Compound & Space group & Case & Functional & Remark & Result \\
\hline
Mn3Pd & P4/mmm & - & PBEsol+DMFT at 600 K with a fixed double counting & - & magnetic-ion character at the poorer band edge in DMFT, set to 0 if gapless or if a wide band determines the gap 0.00 %; DMFT lasting moment m averaged over the Mn sites 3.70 μ_B \\
Mn$_{5}$Ga$_{6}$ & C2/m, No. 12 & - & PBEsol+DMFT at 600 K with a fixed double counting & - & magnetic-ion character at the poorer band edge in DMFT, set to 0 if gapless or if a wide band determines the gap 0.00 %; DMFT lasting moment m averaged over the Mn sites 2.88 μ_B \\
Fe$_{5}$Co & Cmmm, No. 65 & double counting: fixed, kelvin: 600 & r²SCAN+DMFT at 600 K with a fixed double counting & - & magnetic-ion character at the poorer band edge in DMFT, set to 0 if gapless or if a wide band determines the gap 0.00 % \\
MoFeC & Fdd2, No. 43 & double counting: fixed, bands: r2scan, kelvin: 600 & r²SCAN+DMFT at 600 K with a fixed double counting & - & magnetic-ion character at the poorer band edge in DMFT, set to 0 if gapless or if a wide band determines the gap 0.00 % \\
Ti$_{5}$RhSb$_{2}$ & I4/mcm, No. 140 & - & r²SCAN+DMFT at 600 K with a fixed double counting & - & magnetic-ion character at the poorer band edge in DMFT, set to 0 if gapless or if a wide band determines the gap 0.00 % \\
Fe$_{9}$Si & R-3m, No. 166 & double counting: fixed, bands: pbesol, kelvin: 600 & PBEsol+DMFT at 600 K with a fixed double counting & - & magnetic-ion character at the poorer band edge in DMFT, set to 0 if gapless or if a wide band determines the gap 0.00 %; DMFT lasting moment m averaged over the Fe sites 1.68 μ_B \\
FeRu & Pm-3m, No. 221 & double counting: fixed, bands: pbesol, kelvin: 600 & PBEsol+DMFT at 600 K with a fixed double counting & - & magnetic-ion character at the poorer band edge in DMFT, set to 0 if gapless or if a wide band determines the gap 0.00 %; DMFT lasting moment m averaged over the Fe sites 2.41 μ_B \\
orthorhombic GdTiO$_{3}$ & - & - & PBEsol+DMFT at 600 K & - & magnetic-ion character at the poorer band edge in DMFT, set to 0 if gapless or if a wide band determines the gap 84 % \\
Sc$_{2}$MoFe$_{3}$ & P6$_{3}$/mmc, No. 194 & j: 1.04, double counting: fixed, bands: r2scan, kelvin: 600 & r²SCAN+DMFT at 600 K with J = 1.04 eV and a fixed double counting & - & magnetic-ion character at the poorer band edge in DMFT, set to 0 if gapless or if a wide band determines the gap 0.00 % \\
Nd3Lu3CrSbTe & P-6 & double counting: fixed, bands: r2scan, kelvin: 600 & r²SCAN+DMFT at 600 K with a fixed double counting & 4f levels left out & magnetic-ion character at the poorer band edge in DMFT, set to 0 if gapless or if a wide band determines the gap 0.00 % \\
Ti$_{2}$Ni$_{3}$Be & P6$_{3}$/mmc, No. 194 & - & PBEsol+DMFT at 600 K with a fixed double counting & - & magnetic-ion character at the poorer band edge in DMFT, set to 0 if gapless or if a wide band determines the gap 0.00 % \\
La$_{2}$NiSn$_{6}$ & Amm2, No. 38 & - & PBEsol+DMFT at 600 K with a fixed double counting & - & magnetic-ion character at the poorer band edge in DMFT, set to 0 if gapless or if a wide band determines the gap 0.00 % \\
MnFe$_{2}$Co$_{3}$ & P4/mmm, No. 123 & - & r²SCAN+DMFT at 600 K with a fixed double counting & - & magnetic-ion character at the poorer band edge in DMFT, set to 0 if gapless or if a wide band determines the gap 0.00 % \\
Pd$_{2}$Se & Pnma, No. 62 & - & PBEsol+DMFT at 600 K with a fixed double counting & - & magnetic-ion character at the poorer band edge in DMFT, set to 0 if gapless or if a wide band determines the gap 0.00 % \\
Ta$_{6}$Fe$_{7}$ mu phase & - & - & r²SCAN+DMFT at 600 K with a fixed double counting & - & magnetic-ion character at the poorer band edge in DMFT, set to 0 if gapless or if a wide band determines the gap 0.00 % \\
Nb$_{12}$Mn$_{3}$Fe & Fm-3, No. 202 & double counting: fixed, bands: r2scan, kelvin: 600 & r²SCAN+DMFT at 600 K with a fixed double counting & - & magnetic-ion character at the poorer band edge in DMFT, set to 0 if gapless or if a wide band determines the gap 0.00 % \\
Nb$_{3}$V$_{2}$Te$_{4}$ & Cm, No. 8 & double counting: fixed, bands: r2scan, kelvin: 600 & r²SCAN+DMFT at 600 K with a fixed double counting & - & magnetic-ion character at the poorer band edge in DMFT, set to 0 if gapless or if a wide band determines the gap 0.00 % \\
KV$_{5}$Te$_{8}$ & C2/m, No. 12 & - & r²SCAN+DMFT at 600 K with a fixed double counting & - & magnetic-ion character at the poorer band edge in DMFT, set to 0 if gapless or if a wide band determines the gap 0.00 % \\
Fe2Al7Si2 & P21/c & double counting: fixed, bands: pbesol, kelvin: 600 & PBEsol+DMFT at 600 K with a fixed double counting & - & magnetic-ion character at the poorer band edge in DMFT, set to 0 if gapless or if a wide band determines the gap 0.00 % \\
NbRuSi & Ima2, No. 46 & - & PBEsol+DMFT at 600 K with a fixed double counting & - & magnetic-ion character at the poorer band edge in DMFT, set to 0 if gapless or if a wide band determines the gap 0.00 % \\
Ta$_{2}$WMn$_{5}$Al & Imma, No. 74 & double counting: fixed, bands: r2scan, kelvin: 600 & r²SCAN+DMFT at 600 K with a fixed double counting & - & magnetic-ion character at the poorer band edge in DMFT, set to 0 if gapless or if a wide band determines the gap 0.00 % \\
PrCoSi & P4/nmm, No. 129 & double counting: fixed, bands: r2scan, kelvin: 600 & r²SCAN+DMFT at 600 K with a fixed double counting & 4f levels left out & magnetic-ion character at the poorer band edge in DMFT, set to 0 if gapless or if a wide band determines the gap 0.00 % \\